Calculated properties

At the PBE0 level, RbSiF5 (space group Pna21) shows a volume of the conventional unit cell of 428.4 Å³, a number of formula units Z of 4 and a volume per atom of 15.30 Å³. At the PBE+D3(BJ) level, trigonal TaWS2Se2 (space group P3m1, no. 156) shows a cell volume V of 115.8 Å³, a number of formula units Z of 1 and a volume per atom of 19.30 Å³. At the HSE06 hybrid DFT level, NaAu3O2 (space group Ibam) shows a cell volume V of 394.3 Å³ and a number of formula units Z of 4. According to r2SCAN meta-GGA, CsO4Br (space group I41/amd) has a unit cell volume of 484.1 Å³ and a number of atoms in the cell of 24. According to PET-OMat-S (machine-learned potential), orthorhombic Rb2Pt3S4 (space group Fmmm, no. 69) has a unit-cell volume (Z = 4) of 955.9 Å³. At the r²SCAN+rVV10 level, monoclinic Ti2RuO7 (space group P2_1/c, no. 14) shows a unit cell volume of 422.8 Å³ and a number of formula units Z of 4. At the r²SCAN+rVV10 level, triclinic MnGaAlTe3Se (space group P1, no. 1) shows a unit cell volume (Z = 1) of 207.0 Å³ and a volume per atom of 29.57 Å³. At the r2SCAN meta-GGA level, Ca4Ni4Ga (space group C2/m) shows a unit-cell volume (Z = 2) of 363.8 Å³. According to DFT (PBEsol), Sc2RuAu (space group Pm-3m) has a unit-cell volume of 275.7 Å³ and a number of formula units Z of 4. According to MACE-MPA-0 (machine-learned potential), LaYO2 (space group R-3m) has a volume of the conventional unit cell (hexagonal axes) of 254.5 Å³ and a number of atoms in the cell of 12. According to r2SCAN meta-GGA, Ti2VC3 (space group C2/m) has a cell volume (24 atoms) of 232.3 Å³. At the r2SCAN meta-GGA level, Th5Co2Pd13 (space group C2/m) shows a unit-cell volume of 717.2 Å³ and a number of atoms in the cell of 40. According to r2SCAN meta-GGA, tetragonal ZrHgTl6 (space group P4mm, no. 99) has a cell volume V of 219.6 Å³, a number of formula units Z of 1 and a volume per atom of 27.45 Å³. At the PET-OMat-S (machine-learned potential) level, Co2Zr2TiGe4 (space group Cm) shows a volume of the unit cell of 287.7 Å³ and a number of atoms in the cell of 18. At the DFT (PBE) level, β-BeO shows a volume of the conventional unit cell of 58.32 Å³, a number of formula units Z of 4 and a volume per atom of 7.290 Å³. At the r2SCAN meta-GGA level, hexagonal LiMg2Ni3 (space group P6_3/mmc, no. 194) shows a unit cell volume of 158.3 Å³ and a number of atoms in the cell of 12. At the HSE06 hybrid DFT level, monoclinic Ba2SeSI2 (space group C2, no. 5) shows a volume of the unit cell (12 atoms) of 466.2 Å³. According to r2SCAN meta-GGA, CuInSnGeAs4 (space group I-4) has a volume of the conventional unit cell (16 atoms) of 397.6 Å³. At the DFT (PBEsol) level, hexagonal Na3Sb shows a unit-cell volume (8 atoms) of 231.8 Å³. At the HSE06 hybrid DFT level, monoclinic CsKPdICl3 (space group Pm, no. 6) shows a unit cell volume (Z = 1) of 259.5 Å³. According to DFT (PBEsol), monoclinic Na2AgAuS2 (space group C2/c, no. 15) has a unit cell volume (24 atoms) of 538.8 Å³. At the r2SCAN meta-GGA level, tetragonal Ba3FeSbO7 (space group I4mm, no. 107) shows a unit-cell volume (Z = 2) of 362.6 Å³ and a volume per atom of 15.11 Å³. According to PET-OMAD-S (machine-learned potential), orthorhombic Y4ZnGa3 (space group Imm2, no. 44) has a volume of the conventional unit cell of 369.1 Å³, a number of formula units Z of 2 and a volume per atom of 23.07 Å³. According to r2SCAN meta-GGA, tetragonal FeGa2 (space group I-42d, no. 122) has a volume of the conventional unit cell (Z = 4) of 169.2 Å³ and a volume per atom of 14.10 Å³. At the r²SCAN+rVV10 level, tetragonal Cs3Ca3H2Cl7 (space group P4/mmm, no. 123) shows a conventional cell volume (Z = 1) of 422.2 Å³ and a volume per atom of 28.15 Å³. At the r²SCAN+rVV10 level, Al4SiC4 (space group P63mc) shows a unit cell volume (18 atoms) of 200.9 Å³. According to DFT (PBEsol), MoCo7 (space group Pmmm) has a conventional cell volume (8 atoms) of 87.03 Å³. According to MACE-MPA-0 (machine-learned potential), Co2Ni3Al5 (space group C2/m) has a conventional cell volume (20 atoms) of 237.2 Å³. According to SevenNet-l3i5 (machine-learned potential), rhombohedral CdSnAs2 (space group R-3m, no. 166) has a cell volume V (hexagonal axes) of 282.5 Å³, a number of formula units Z of 3 and a volume per atom of 23.55 Å³. According to DFT (PBE), Cs2AgBiCl6 double perovskite (space group Fm-3m) has a unit cell volume (Z = 4) of 1312 Å³. At the r2SCAN meta-GGA level, tetragonal Cu2O3 (space group I-4m2, no. 119) shows a cell volume V (Z = 2) of 110.0 Å³ and a volume per atom of 11.00 Å³. According to HSE06 hybrid DFT, orthorhombic CsZnAuTe2 (space group Cmme, no. 67) has a unit cell volume (20 atoms) of 719.4 Å³ and a volume per atom of 35.97 Å³.